Simulation summary

Task: estimate the PBEsol result for Cu2Co2TeO6 in C2/m (remark: another spin order may be lower).
Answer: magnetic moment 6.00 μB/formula unit

Task: estimate the PBE result for MgHgPtGd in F-43m, cubic (remark: another spin order may be lower).
Answer: magnetic moment 7.15 μB/formula unit

Q: What does r2SCAN give for HfMg4N4 in Cmcm, orthorhombic?
A: The magnetic moment is 0.00 μB/formula unit.

Q: What does r2SCAN give for TiCs3F7 in P4/mbm, tetragonal?
A: The magnetic moment is 0.00 μB/formula unit.